HSE12 run on MoMnFeGa (space group F-43m) finished: cell volume V (Z = 4) = 194.1 Å³, volume per atom = 12.13 Å³
rSCAN run on zinc-blende ZnSe (space group F-43m) finished: cell volume V = 180.5 Å³, number of atoms in the cell = 8
optB86b-vdW run on W3MoS8 (space group Imm2) finished: cell volume V = 431.2 Å³, number of formula units Z = 2
MACE-MPA-0 (machine-learned potential) run on CoVSi2 (space group P21) finished: cell volume V = 96.00 Å³, number of atoms in the cell = 8, volume per atom = 12.00 Å³
DFT-PBEsol run on TaNiP (space group Pnma) finished: cell volume V (Z = 4) = 151.4 Å³, volume per atom = 12.62 Å³
DFT (r2SCAN) run on Ta2SnSe4 (space group Imm2) finished: cell volume V = 335.7 Å³, number of formula units Z = 2
DFT (r2SCAN) run on CaV2Al4 (space group I4/mmm) finished: cell volume V = 245.6 Å³, number of atoms in the cell = 14
DFT-PBEsol run on SnGe2Si3N8 (space group Pm) finished: cell volume V = 167.0 Å³, number of atoms in the cell = 14, volume per atom = 11.93 Å³
r²SCAN+rVV10 run on SnF3 (space group R-3) finished: cell volume V (hexagonal axes, 24 atoms) = 310.1 Å³
hybrid DFT (HSE06) run on WRu (space group Cmmm) finished: cell volume V (Z = 4) = 117.0 Å³
r²SCAN+rVV10 run on NaAsS2 (space group P21/c) finished: cell volume V (Z = 4) = 361.1 Å³
DFT (r2SCAN) run on LiIrTe2 (space group P-3m1) finished: cell volume V (4 atoms) = 88.20 Å³
DFT (LDA) run on alpha-quartz GeO2 (space group P3121) finished: cell volume V (9 atoms) = 115.0 Å³
DFT (r2SCAN) run on MgRu2Si (space group Cmcm) finished: cell volume V = 226.7 Å³, number of formula units Z = 4, volume per atom = 14.17 Å³
hybrid DFT (HSE06) run on CuZnIn (space group F-43m) finished: cell volume V (12 atoms) = 222.4 Å³
PBE+rVV10L run on zinc-blende GaP finished: cell volume V (8 atoms) = 164.7 Å³